Computed values

formula	symmetry	method	estimated energy separation from the Ce³⁺ 5d state to the conduction band minimum [eV]
Cs2NaYI6	No. 14	PBEsol, at the ground state's structure	0.99
KGdI4	No. 10	PBEsol, at the ground state's structure	0.81
Gd(OH)2Cl	P21/m	r²SCAN+U, at the ground state's structure	0.28